- Mn3Ni2 (space group P4/mmm), at 600 K: DFT (r2SCAN) 50% quantile of the κL-weighted phonon frequency distribution 129 1/cm, 90% quantile of the κL-weighted phonon frequency distribution 196 1/cm
- CaMnGe2O6 (space group C2/c), at 600 K: r2SCAN+U 50% quantile of the κL-weighted phonon frequency distribution 69 1/cm, 90% quantile of the κL-weighted phonon frequency distribution 246 1/cm
- blue gold (AuIn2), for T = 300 K: DFT (r2SCAN) 50% quantile of the κL-weighted phonon frequency distribution 33 1/cm, 90% quantile of the κL-weighted phonon frequency distribution 100 1/cm
- BaRuSbO6 (space group P312), for T = 600 K: DFT (r2SCAN) 50% quantile of the κL-weighted phonon frequency distribution 66 1/cm, 90% quantile of the κL-weighted phonon frequency distribution 266 1/cm
- BaFe(SO4)2 (space group P-1), for T = 300 K: r2SCAN+U 50% quantile of the κL-weighted phonon frequency distribution 56 1/cm, 90% quantile of the κL-weighted phonon frequency distribution 163 1/cm
- Mg2TaVO6 (magnesium tantalum vanadium oxide) (space group R3), for T = 600 K: r2SCAN+U 50% quantile of the κL-weighted phonon frequency distribution 65 1/cm, 90% quantile of the κL-weighted phonon frequency distribution 199 1/cm
- ZrRuIrGa (space group F-43m), at 300 K: DFT (r2SCAN) 50% quantile of the κL-weighted phonon frequency distribution 85 1/cm, 90% quantile of the κL-weighted phonon frequency distribution 167 1/cm
- NaYSiO4 (space group Pnma), for T = 600 K: DFT (r2SCAN) 50% quantile of the κL-weighted phonon frequency distribution 70 1/cm, 90% quantile of the κL-weighted phonon frequency distribution 216 1/cm
- Ni3PdO6 (nickel palladium oxide) (space group R3), for T = 600 K: r2SCAN+U 50% quantile of the κL-weighted phonon frequency distribution 92 1/cm, 90% quantile of the κL-weighted phonon frequency distribution 179 1/cm
- PdSb2O6 (space group P42/mnm), for T = 300 K: DFT (r2SCAN) 50% quantile of the κL-weighted phonon frequency distribution 88 1/cm, 90% quantile of the κL-weighted phonon frequency distribution 189 1/cm
- Li2MnSiO4 (space group Pmn21), for T = 600 K: r2SCAN+U 50% quantile of the κL-weighted phonon frequency distribution 71 1/cm, 90% quantile of the κL-weighted phonon frequency distribution 204 1/cm
- SrSc2O4 (strontium scandium oxide) (space group Cmcm), for T = 600 K: DFT (r2SCAN) 50% quantile of the κL-weighted phonon frequency distribution 90 1/cm, 90% quantile of the κL-weighted phonon frequency distribution 278 1/cm
- Ca2Al2Se5 (calcium aluminum selenide) (space group P-3m1), for T = 600 K: r2SCAN+rVV10 50% quantile of the κL-weighted phonon frequency distribution 60 1/cm, 90% quantile of the κL-weighted phonon frequency distribution 116 1/cm
- Sr3CoScO6 (strontium cobalt scandium oxide) (space group R-3c), for T = 300 K: r2SCAN+U 50% quantile of the κL-weighted phonon frequency distribution 93 1/cm, 90% quantile of the κL-weighted phonon frequency distribution 321 1/cm
- V2SiO4 (space group Fd-3m), at 300 K: r2SCAN+U 50% quantile of the κL-weighted phonon frequency distribution 109 1/cm, 90% quantile of the κL-weighted phonon frequency distribution 240 1/cm
- FeIn2S4 (iron indium sulfide) (space group I-42m), for T = 300 K: r2SCAN+rVV10 50% quantile of the κL-weighted phonon frequency distribution 40 1/cm, 90% quantile of the κL-weighted phonon frequency distribution 75 1/cm